1. Ni₆CuAgIn₄ [#139]: BEEF-vdW cell volume V 360.5 Å³, number of formula units Z 2
2. Zr3TaV4Ge4 [I4mm]: r2SCAN+D3(BJ)-ATM unit-cell volume (Z = 2) 389.0 Å³, volume per atom 16.21 Å³
3. Hf₆Zr₃N [#36]: r²SCAN unit-cell volume (40 atoms) 832.4 Å³, volume per atom 20.81 Å³
4. Mg₄Rh₂Ag₃ [#164]: r²SCAN unit-cell volume 146.1 Å³, number of formula units Z 1
5. rock-salt zirconium carbide [#225]: PBE cell volume V (Z = 4) 104.5 Å³
6. C₆Al₂Cl₁₀N₂S₄ [#2]: r2SCAN+D3(BJ) cell volume V (24 atoms) 524.3 Å³
7. AgCu₂GaS₄ [#31]: r²SCAN volume of the unit cell 308.0 Å³, number of formula units Z 2
8. CdLaAu2Zn2 [P-3m1]: SevenNet-l3i5 (machine-learned potential) volume of the unit cell 127.2 Å³, number of atoms in the cell 6
9. Sc₃CoGa [#69]: r²SCAN unit cell volume (Z = 8) 753.6 Å³
10. In₂Al₂P₃Sb [#160]: PET-MAD-S 1.6 (machine-learned potential) unit cell volume (hexagonal axes) 604.7 Å³, number of formula units Z 3, volume per atom 25.20 Å³
11. Mg₃LiCu₂ [#123]: r²SCAN volume of the unit cell (Z = 1) 99.94 Å³, volume per atom 16.66 Å³
12. LuNi₂ Laves phase [#227]: r²SCAN cell volume V (Z = 8) 343.4 Å³